r2SCAN+rVV10 gives orthorhombic Se₅Ti [Cmcm, no. 63] an interlayer sliding barrier of 3.42 meV Å⁻² and an interlayer sliding barrier (at the harder gap if there are two) of 3.42 meV Å⁻².
r2SCAN+rVV10 gives InAsSe [Pnma] an interlayer sliding barrier of 6.80 meV Å⁻² and an interlayer sliding barrier (at the harder gap if there are two) of 6.80 meV Å⁻².
r2SCAN+D4 predicts that hexagonal tungsten ditelluride [P-62c, no. 190] has an interlayer sliding barrier of 0.21 meV Å⁻² and an interlayer sliding barrier (at the harder gap if there are two) of 0.21 meV Å⁻².
vdW-DF3-opt2 gives Zr2BCl2 [R-3m] an interlayer sliding barrier of 1.22 meV Å⁻² and an interlayer sliding barrier (at the harder gap if there are two) of 1.22 meV Å⁻².